Calculated properties

At the r2SCAN+rVV10 level, Al2NbVTe6 (C2/c) shows a volume of the conventional unit cell of 2182 Å³ and a number of formula units Z of 8.
According to r2SCAN+rVV10, Co2AsTe2 (P63/mmc, No. 194) has a unit cell volume (10 atoms) of 189.4 Å³ and a volume per atom of 18.94 Å³.
At the rMS-RPBEl level, Pd2Fe3 (I4/mmm, No. 139) shows a unit cell volume (10 atoms) of 131.9 Å³ and a volume per atom of 13.19 Å³.
According to r2SCAN, TiSnO4 (Pnc2) has a cell volume (Z = 2) of 133.2 Å³.
At the r2SCAN level, L10 PdAu (P4/mmm) shows a cell volume (Z = 1) of 32.39 Å³.
At the r2SCAN+rVV10 level, potassium trichloride (P-3c1, No. 165) shows a unit cell volume of 626.9 Å³ and a number of formula units Z of 6.
According to LDA, AuPd2V (I4/mmm, No. 139) has a conventional cell volume (Z = 2) of 114.3 Å³ and a volume per atom of 14.29 Å³.
According to PET-OMat-S (machine-learned potential), Ni3Sc2Ca (P4/mmm, No. 123) has a unit cell volume of 103.3 Å³ and a number of atoms in the cell of 6.